## Co2 Fe3 Rh3 (space group Cmmm)
r2SCAN results
unit cell volume (16 atoms): 205.3 Å³

## Mo3 W2 (space group R-3m)
r2SCAN+SOC results
unit-cell volume (hexagonal axes): 236.2 Å³
number of formula units Z: 3
volume per atom: 15.75 Å³

## N8 Ta1 Ti7 (space group Fm-3m)
r2SCAN results
conventional cell volume (Z = 4): 617.0 Å³
volume per atom: 9.640 Å³

## Al3 As2 Cu1 Se2 (space group P-4m2)
PBEsol results
unit cell volume (8 atoms): 176.4 Å³